First-principles data

According to PBE, A15 Mo$_{3}$Pt (+2% biaxial strain parallel to (111), zero out-of-plane strain) (remark: doubtful: the average over energy may be far from the value at the Fermi level itself, and can even change the other way) has a density of states within about 0.2 eV of the Fermi level of 1.127 states/eV per atom. At the r2SCAN level, Ir$_{3}$Te$_{5}$Se (R3, no. 146) shows a net magnetic moment of 0.00 μB/atom. At the r2SCAN+rVV10 level, ZnGaAlSe$_{4}$ (I$\bar{4}$, no. 82) shows a net magnetic moment of 0.00 μB/atom. At the PBEsol level, B2 TiRu (Pm-3m) (+1% biaxial strain in the (110) plane) shows a phonon-limited resistivity at 300 K of 5.4 μΩ cm.